DFT results

* wurtzite CdS (space group P6₃mc): HSE computed minimum direct band gap 2.18 eV, computed fundamental gap including spin–orbit effects 2.16 eV, crystal density 4.70 g/cm3, decomposition energy (negative if stable) -432 meV atom⁻¹; vs expt.: band gap 2.42 eV (hexagonal), band gap 2.42 eV (bulk), density 4.82 g/cm³ (hexagonal, 298 K)
* BaMnTe₃Zn (space group Cmcm): r2SCAN+rVV10 computed minimum direct band gap 1.17 eV, computed fundamental gap including spin–orbit effects 1.10 eV
* PbGa2UBr8 (space group P2/m): HSE computed minimum direct band gap 2.11 eV
* MnSe₅Sn₄ (space group I4): HSE computed minimum direct band gap 0.93 eV